First-principles data

KCr3O8 (C2/m) by r²SCAN+U => total magnetic moment per atom 0.0 μ_B/atom
triclinic Ca₃Fe₂Mo₂O₁₂ (calcium iron molybdenum oxide) (P1) by r²SCAN+U => total magnetic moment per atom 0.0 μ_B/atom